Simulation summary

When Rb$_2$K$_2$F$_5$ [Cmce, No. 64] is calculated with r2SCAN meta-GGA, the spontaneous magnetization is 0.067 T and the spin polarization at the Fermi level is -100 %.
When CrNb2S6 [C2/m] is calculated with r²SCAN+rVV10, the spontaneous magnetization is 0.16 T and the spin polarization at the Fermi level is -51 %.
We ran r2SCAN meta-GGA on Y$_2$Ni$_3$PtGe$_4$ [P-4m2, No. 115] and found that its spontaneous magnetization is 0.056 T and its spin polarization at the Fermi level is -7 %.
When CsCeVS$_4$ [P2$_1$/m, No. 11] is calculated with r²SCAN+rVV10, the spontaneous magnetization is 0.12 T.